Q: What does r2SCAN meta-GGA give for amorphous Ti50Zr50 (remark: a learned potential made the glass; this method failed its lab check)?
A: The thermal conductivity (electronic + lattice) at room temperature is 5.20 W m⁻¹ K⁻¹, the electronic contribution to the thermal conductivity at room temperature is 4.54 W m⁻¹ K⁻¹ and the lattice thermal conductivity κ_L at room temperature is 0.66 W m⁻¹ K⁻¹.

Task: estimate the r2SCAN meta-GGA result for amorphous Ni54Ta40P6 (remark: a learned potential made the glass; some cells are partly ordered; this method failed its lab check).
Answer: thermal conductivity (electronic + lattice) at room temperature 4.85 W m⁻¹ K⁻¹, electronic contribution to the thermal conductivity at room temperature 4.32 W m⁻¹ K⁻¹ and lattice thermal conductivity κ_L at room temperature 0.53 W m⁻¹ K⁻¹